Calculations on CoO$_{14}$S$_{2}$Te$_{2}$Y$_{2}$ in P$\bar{1}$, triclinic with r2SCAN+U yield a calculated bandgap of 3.58 eV. Calculations on Ag$_{2}$HgSe$_{3}$SiTe in Cm, monoclinic with N12 yield a calculated bandgap of 0.00 eV. Calculations on Co$_{2}$IrNb in Amm2, orthorhombic (under uniaxial strain of -2% in the [010] direction) with mBEEF yield a calculated bandgap of 0.00 eV. Calculations on CrCs$_{2}$S$_{3}$ in Cmce, orthorhombic with r2SCAN+rVV10 yield a calculated bandgap of 0.46 eV. With MS-PBEl, we obtain for 2H-Ge a calculated bandgap of 0.00 eV. Calculations on CuPdSbSe$_{3}$ in P2$_{1}$2$_{1}$2$_{1}$, orthorhombic with HSE06 hybrid DFT yield a calculated bandgap of 1.07 eV. With GW (G0W0 from r2SCAN), we obtain for F$_{6}$MnSn in R$\bar{3}$, rhombohedral a calculated bandgap of 5.61 eV. With HSE06@PBE, we obtain for ordered WSe$_{1.25}$Te$_{0.75}$ in Cm, monoclinic (under uniaxial strain of +1.2% in the [010] direction) a calculated bandgap of 1.28 eV.